Calculated properties

glassy Si₇₃H₁₈O₉ (ρ = 2.255 g/cm³)
functional: r2SCAN+rVV10
remark: a learned potential made the glass
tensile modulus: 94.355 GPa
average coordination number: 3.779
mean bond length ⟨d⟩: 2.251 Å
formation energy per atom (E_form): -0.161 eV atom⁻¹
hydrostatic pressure: 2.764 GPa

Ni₂IrInB (No. 123)
functional: DFT (r2SCAN)
tensile modulus: 163 GPa
lateral contraction ratio ν: 0.36
theoretical density: 11.4 g/cm3
bulk modulus (K): 195 GPa